DFT results

r2SCAN+rVV10 predicts that C14H6Cl2CuN2O8 (P-1) has an electron density of states mass of 19 m_e, an effective density of conduction states at 300 K of 2.1e+21 per cm³, a distance to the next conduction band of its spin of 0.00 eV, a hole mass of 4.5 m_e, a hole density of states mass of 5.7 m_e and an effective density of valence states at 300 K of 3.4e+20 per cm³.
r²SCAN gives Cu5TeS4 (Pc) a net magnetic moment of 0.00 μB per atom.
r²SCAN predicts that Ca3Ni2Sn3 (Cmcm) has a mean Bader charge (Ca) of 1.36 e, a mean Bader charge (Ni) of -0.78 e and a mean Bader charge (Sn) of -0.84 e.
r²SCAN gives NiPd6Cu (P4/mmm) a states at the Fermi level of 1.06 per eV per atom.
r²SCAN gives ScZn11Ge (C2/m) a mean Bader charge (Sc) of 1.51 e, a mean Bader charge (Zn) of -0.08 e and a mean Bader charge (Ge) of -0.58 e.
r²SCAN predicts that Mg4MnTaN6 (C2) has a density of 5.81 g/cm³, an energy above competing phases of 87 meV/atom, a cohesive energy of 4.88 eV/atom and a states at Fermi level of 0.35 per eV per atom.
r²SCAN predicts that Zr4Nb2Ga3C3 (C2/c) has a bulk modulus of 154 GPa.
HSE gives TiMo2Ga9 (Fmmm) a calculated band gap of 0.00 eV.
vdW-DF-cx predicts that Cu3S (Cmcm) has a density of states within about 0.2 eV of the Fermi level of 0.338 states/eV per atom.
GGA-PBEsol predicts that omega-Ta (P6/mmm) has a lowest optical phonon at the zone centre (negative if imaginary) of -113.5 cm⁻¹.
r²SCAN predicts that Ag2In2Te3S (C2) has a mean electronic permittivity of 9.00, a mean static permittivity of 11.9, a mean polar phonon of 22 meV and a mean phonon of 15 meV.
LDA gives LaFeC2 (Cc) (remark: doubtful) a formation energy of -0.25 eV per atom.
r²SCAN predicts that Nb2VB2 (P4/mbm) has a states at the Fermi level of 0.32 per eV per atom.
HSE gives MgIn2O4 (Cmce) a lattice constant a of 5.663 Å, a lattice constant b of 11.40 Å, a lattice constant c of 5.354 Å, a density of 6.111 g/cm³ and a mean distance to the nearest neighbour of 2.051 Å.
r²SCAN predicts that Ti4V2C3S3 (C2/c) has a plasma frequency of 2.84 eV, a rms Fermi velocity of 3.12 ×10⁵ m/s, a resistivity times mean free path of 19.9 ×10⁻¹⁶ Ω m², a lowest plasma frequency of 2.04 eV, a highest plasma frequency of 3.17 eV and a resistivity times mean free path along best axis of 16.1 ×10⁻¹⁶ Ω m².
r²SCAN predicts that Y7Cu2Te2 (Imm2) (remark: metallic, and in good metals electrons carry most of the heat) has a bulk over shear modulus of 1.87, a longitudinal sound speed of 4.31 km/s, a transverse sound speed of 2.41 km/s, a mean sound speed of 2.68 km/s, a Debye temperature of 265 K and a minimum lattice thermal conductivity of 0.56 W/(m K).
r²SCAN gives Pd4SnB (Cmc21) a colour CIELAB (L*) of 78, a colour CIELAB (a*) of 1, a colour CIELAB (b*) of 8 and a colour CIELAB (C*) of 8.
r²SCAN predicts that CuBe2GaSe4(0 0 1) (I-42m) (outermost layer half a plane of Be, subsurface 2 Se, from the bulk band edges) has a surface electron affinity of 3.12 eV.
r²SCAN gives KTP-type TlTiO(PO4) a formation energy of -2.57 eV per atom.
r2SCAN+SOC predicts that mobile holes (h⁺) in BaTiV2O8 (P-3m1) has a Seebeck coefficient at 300 K (doping 1e+18 per cm³) of 634 μV/K, a Seebeck coefficient at 300 K (doping 1e+19 per cm³) of 436 μV/K, a Seebeck coefficient at 300 K (doping 1e+20 per cm³) of 238 μV/K and a Seebeck coefficient at 300 K (doping 1e+21 per cm³) of 62 μV/K.
r2SCAN+rVV10 gives amorphous Si24.8Zn12.8O62.4 (remark: a learned potential made the glass) a harmonic heat capacity (100 K) of 0.260 J/(g K), a harmonic heat capacity (150 K) of 0.384 J/(g K), a harmonic heat capacity (200 K) of 0.484 J/(g K), a harmonic heat capacity (250 K) of 0.566 J/(g K), a harmonic heat capacity (300 K) of 0.634 J/(g K) and a harmonic heat capacity (400 K) of 0.735 J/(g K).
mBJ predicts that BaSc2HfO6 (P4/mmm) (remark: doubtful) has a hole mass (harmonic mean over directions) of 1.351 m_e.
r²SCAN predicts that LiLuOSe (P4/nmm) has a formation energy of -2.58 eV per atom.
r²SCAN predicts that VSbO4 (P2_1/c) has a bulk modulus of 218 GPa.
r²SCAN predicts that Ca2Cu3Ge (P63/mmc) has a resistivity times mean free path along worst axis of 21.3 ×10⁻¹⁶ Ω m².
HSE gives BaSrC4 (C2/m) (2 + 2 superlattice) a mean distance from Sr to its 9 nearest neighbours of 2.946 Å and a mean distance from Ba to its 9 nearest neighbours of 3.065 Å.
PBE0 predicts that Si on Zr's site next to interstitial F in monoclinic ZrO2 (P21/c) (remark: some electrons of Si_Zr–F_i(-3) may be the host's own; Si_Zr–F_i can rearrange into a lower defect; some electrons of Si_Zr(-2) may be the host's own; F_i can rearrange into a lower defect) has a binding energy (positive if they attract) (Si_Zr(-2) + F_i(-1) → Si_Zr–F_i(-3)) of 0.10 eV.
r2SCAN+SOC predicts that VO2 (Pnma) has a spin magnetisation of 0.26 T.
r2SCAN+rVV10 gives Cu3In3SiSe8(1 1 0) (P-4) (outermost layer 2 Se, subsurface CuInSi, from the bulk band edges) a surface electron affinity of 4.64 eV.
r2SCAN+U+rVV10 predicts that CsCrPuCl6 (C2) has a formation energy of -2.01 eV per atom.
HSE06+SOC predicts that mobile holes (h⁺) in BaGe2S5 (Fd-3m) has a Seebeck coefficient at 900 K (doping 1e+18 per cm³) of 739 μV/K, a Seebeck coefficient at 900 K (doping 1e+19 per cm³) of 540 μV/K, a Seebeck coefficient at 900 K (doping 1e+20 per cm³) of 343 μV/K and a Seebeck coefficient at 900 K (doping 1e+21 per cm³) of 155 μV/K.
r²SCAN gives Hf2PdZn6 (P-3m1) an interband ε2 (3 eV) of 11 and an interband ε2 (5 eV) of 8.9.